| crystal | symmetry | functional | result |
|---|---|---|---|
| CrGe₂ | Fmmm, #69 | LDA | cell volume (Z = 4) 156.4 Å³ |
| Y₆WO₁₂ | R-3, #148 | PET-OMAD-S (machine-learned potential) | cell volume (hexagonal axes, 57 atoms) 756.2 Å³ |